Computed values

## Ba1 Cs1 I3 (Cmcm, #63)
HSE06 results
calculated E<sub>g</sub>^dir: 4.879 eV

## Al7 As5 Bi3 In1 (R3m, #160)
PBE0+SOC results
calculated E<sub>g</sub>^dir: 0.458 eV

## WMo2S5Te (P3m1)
LDA results
remark: doubtful: the gap is so narrow that the bands may be crossed or inverted
calculated E<sub>g</sub>^dir: 0.981 eV

## Cs2 Se3 Zr1 (Cmcm, #63)
DD-r2SCANH results
calculated E<sub>g</sub>^dir: 3.078 eV